intermetallic CaMgAg4In2 (R-3m) was studied in r²SCAN, where its Mg–Ag nearest-neighbor distance equals 2.76 angstrom, its Ag–In nearest-neighbor distance equals 2.87 angstrom and its Ca–Ag nearest-neighbor distance equals 3.06 angstrom.